rock-salt PbTe, +0.5% biaxial strain in the (001) plane by GLLB-SC → theoretical smallest valence-to-conduction band gap at the same k-point 1.387 eV [expt.: unstrained PbTe (rocksalt, Fm-3m): smallest direct gap 0.32 eV (300 K)]
cubic MoGe (space group No. 198) by PBEsol → electrical resistivity of a square nanowire 8 nm wide at room temperature 82.9 μΩ cm
B1 ScS, +2.4% uniaxial strain along [001], other dimensions held by optB86b-vdW → ρλ perpendicular to the c-axis 8.420 10⁻¹⁶ Ω m², out-of-plane (c-axis) ρλ product 8.832 10⁻¹⁶ Ω m²
W3ReS6Se2 (space group Cm), sheet, 2 layers by PBE+D3(BJ) → cleaving energy 0.62 J/m²
LiPt2Ga (space group I4/mmm) by PBEsol → e-ph-limited resistivity at room temperature, minimised over current direction 2.90 μΩ cm, ratio of the resistivity along the least conductive direction to that along the most conductive 1.48, electron-phonon resistivity at 77 K in the Ziman approximation 0.68 μΩ cm, temperature coefficient of resistivity (TCR) due to electron-phonon scattering at room temperature 0.36 % per K, Drude relaxation time at room temperature 25.6 fs, Drude plasma frequency ωp from PBEsol 7.19 eV
cubic ordered Zn0.75Hg0.25Se (space group No. 215) by PBEsol → arithmetic mean of the Voigt and Reuss shear moduli 23.50 GPa, Young's modulus E in the Hill approximation 62.54 GPa, largest normal-mode wavenumber at the simulation cell's Brillouin-zone center 210.5 cm⁻¹, excess enthalpy over a mechanical mixture of F-43m ZnSe and F-43m HgSe 14.96 meV atom⁻¹, Poisson's ratio νH in the Hill approximation 0.331, isotropic aggregate VP 3.875 km s⁻¹
monoclinic SrMgGe2O6 (space group No. 15) by HSE06 → E_form -2.32 eV per atom
hexagonal Pt2In2Sn (space group No. 194) by LDA → volume per atom 20.4 Å³ per atom